Computed values

[r²SCAN+rVV10] C12H12N4 in P21/c: bulk modulus = 14 GPa
[r²SCAN+rVV10] Sb4Te3 in R-3m: bulk modulus = 34 GPa
[r²SCAN+U] Ni6O7 in P-1: bulk modulus = 176 GPa
[PET-OMAD-S (machine-learned potential)] GaAl3Ti2Lu in Fmm2: bulk modulus = 90 GPa
[SevenNet-l3i5 (machine-learned potential)] FeZr2As2 in P63/mmc (remark: doubtful: it relaxed to a cell whose proportions differ from the given one's by over 8%): bulk modulus = 143 GPa
[r²SCAN] Mn2CrGeC in I4/mcm: bulk modulus = 113 GPa
[r²SCAN+rVV10] Ca2P2O7 (calcium pyrophosphate) in C2/c: bulk modulus = 91 GPa
[PET-OMAD-S (machine-learned potential)] GaRbSbH in P3m1: bulk modulus = 27 GPa